Simulation summary

Crystal & Method & K_0 [GPa] \\
\hline
CuAl2-type Cr2B & r2SCAN meta-GGA & 313 \\